Simulation summary

With r²SCAN, we obtain for PdTe [R3m] a unit-cell volume (hexagonal axes) of 414.4 Å³ and a number of formula units Z of 9.
With rVV10, we obtain for YClBr2 [C2/m] a unit-cell volume of 533.0 Å³ and a number of atoms in the cell of 16.
With GGA-PBEsol, we obtain for Sc6Rh5Ge [Immm] a unit-cell volume of 397.1 Å³, a number of formula units Z of 2 and a volume per atom of 16.54 Å³.
With r²SCAN, we obtain for VFeP [Pnma] a unit-cell volume of 135.2 Å³, a number of formula units Z of 4 and a volume per atom of 11.27 Å³.
Calculations on HfSi4C5 [P3m1] with GFN1-xTB (tight binding) yield a unit-cell volume of 122.7 Å³ and a number of formula units Z of 1.
Calculations on ThFe4Sb12 [Im-3] with r²SCAN yield a unit-cell volume (34 atoms) of 754.8 Å³.
Calculations on SrLiSbTe3 [P21/m] with PET-OMAD-S (machine-learned potential) yield a unit-cell volume of 372.5 Å³, a number of formula units Z of 2 and a volume per atom of 31.05 Å³.
Calculations on Ba3AsPO2Se6 [P3m1] with B3LYP yield a unit-cell volume (Z = 1) of 398.0 Å³.
Calculations on Ti4CrWGa4 [P4/m] with r²SCAN yield a unit-cell volume of 158.6 Å³, a number of formula units Z of 1 and a volume per atom of 15.86 Å³.
With MACE-MPA-0 (machine-learned potential), we obtain for Y6ScGaN8 [P2/m] a unit-cell volume of 221.3 Å³ and a number of atoms in the cell of 16.
Calculations on ZrTa2Hf3 [P4/mmm] with rev-vdW-DF2 yield a unit-cell volume of 124.0 Å³ and a number of atoms in the cell of 6.
With r²SCAN, we obtain for ZnMn2TiO6 [R3] a unit-cell volume (hexagonal axes, Z = 3) of 304.9 Å³.
With PBE+D3(BJ), we obtain for Sr6SnPbO2 [Fm-3m] a unit-cell volume of 1080 Å³ and a number of atoms in the cell of 40.
Calculations on NaNpCO5 [Pmn21] with GGA-PBEsol yield a unit-cell volume of 229.8 Å³ and a number of atoms in the cell of 16.
With GGA-PBEsol, we obtain for Mn7Al2O6 [C2/m] a unit-cell volume of 326.2 Å³ and a number of formula units Z of 2.
Calculations on ZrSn2S6 [R-3] with vdW-DF yield a unit-cell volume (hexagonal axes) of 698.8 Å³, a number of formula units Z of 3 and a volume per atom of 25.88 Å³.
Calculations on Mo4SeS2Te5 [Cm] with rev-vdW-DF2 yield a unit-cell volume (24 atoms) of 552.9 Å³ and a volume per atom of 23.04 Å³.
Calculations on Y4N3 [I4/mmm] with DFT-LDA yield a unit-cell volume (14 atoms) of 225.4 Å³.
Calculations on Mo3Ag [Cmmm] with SevenNet-0 (machine-learned potential) yield a unit-cell volume of 129.5 Å³ and a number of formula units Z of 2.
Calculations on Au [Fm-3m] with MS2 yield a unit-cell volume of 67.54 Å³ and a number of atoms in the cell of 4.
With GGA-PBE, we obtain for YSc4N5 [C2/m] a unit-cell volume (20 atoms) of 243.9 Å³.
Calculations on TiNb5Ir2 [P-4m2] with r²SCAN yield a unit-cell volume of 134.4 Å³ and a number of formula units Z of 1.
With r2SCAN+U, we obtain for Sr5Ca3Co6Fe2O24 [P1] a unit-cell volume of 446.8 Å³ and a number of formula units Z of 1.
With r²SCAN, we obtain for CsBaI3 [Pnma] a unit-cell volume of 1107 Å³ and a number of atoms in the cell of 20.
With r²SCAN, we obtain for Cs2BeTiS4 [Fddd] a unit-cell volume (64 atoms) of 1932 Å³.
Calculations on Sc2SbTe5 [C2/m] with r2SCAN+rVV10 yield a unit-cell volume (32 atoms) of 1013 Å³ and a volume per atom of 31.65 Å³.
With GGA-PBEsol, we obtain for Sr3SeTe2 [Immm] a unit-cell volume of 407.0 Å³ and a number of atoms in the cell of 12.
Calculations on Na2BaSrSb2 [P-4m2] with HISS yield a unit-cell volume (6 atoms) of 235.4 Å³.
Calculations on ErAuZn4 [F-43m] with PET-OMat-S (machine-learned potential) yield a unit-cell volume (24 atoms) of 414.2 Å³ and a volume per atom of 17.26 Å³.
Calculations on Sc2Pt2Ga [Immm] with r²SCAN yield a unit-cell volume (10 atoms) of 181.5 Å³.
Calculations on Be5SSe4 [R3m] with GGA-PBEsol yield a unit-cell volume (hexagonal axes, 30 atoms) of 489.3 Å³.
With r²SCAN, we obtain for Ni3SbH [Pm-3m] a unit-cell volume (5 atoms) of 52.50 Å³.